DFT results

When tetragonal LaAgF<sub>4</sub> (space group P4/mmm) is calculated with r²SCAN, the distance to the convex hull is 58 meV/atom, the cohesive energy (E<sub>coh</sub>) is 5.05 eV atom⁻¹ and the crystal density is 5.61 g/cc.
We ran r²SCAN on Pd5Cu2Ag (space group I4/mmm) and found that its real part of the dielectric constant at a wavelength of 633 nm is -11 and its ε<sub>2</sub> at 633 nm is 17.
When CaBi2 (space group Cmcm) is calculated with r2SCAN+rVV10, the heat of formation is -0.6 eV atom⁻¹.
When wurtzite HgS is calculated with HSE03, the calculated band gap is 0.3 eV. In experiments on HgS (P3121), the band gap is 2.0 eV (red form).
We ran r2SCAN+rVV10 on Cd(0001) on top of hexagonal CdSe(0001)A (remark: this method failed a lab check: work of separation) and found that its work of separation W<sub>sep</sub> is 0.53 J m-2.
We ran r2SCAN+rVV10 on SrSb2O4 (space group C2/m) and found that its calculated derivative of the smallest direct gap with respect to ln V is -0.09 eV and its modulus of hydrostatic compression is 18.8 GPa.
We ran r2SCAN+rVV10 with HSE06 band edges on the point defect Cd<sub>Zn</sub> in tetragonal Mg<sub>2</sub>CdZnSe<sub>4</sub> (space group I-42m) (in the growth that favours it most) and found that its defect formation energy with E<sub>F</sub> halfway between the VBM and CBM is 0.02 eV.
We ran r2SCAN+rVV10 on a-Ge<sub>26</sub>Si<sub>18</sub>Se<sub>37</sub>Te<sub>19</sub> (remark: a learned potential made the glass) and found that its specific heat capacity in the harmonic approximation at 100 K is 0.209 J g⁻¹ K⁻¹, its specific heat capacity in the harmonic approximation at 150 K is 0.251 J g⁻¹ K⁻¹, its specific heat capacity in the harmonic approximation at 200 K is 0.275 J g⁻¹ K⁻¹, its specific heat capacity in the harmonic approximation at 250 K is 0.289 J g⁻¹ K⁻¹, its specific heat capacity in the harmonic approximation at room temperature is 0.298 J g⁻¹ K⁻¹ and its specific heat capacity in the harmonic approximation at 400 K is 0.308 J g⁻¹ K⁻¹.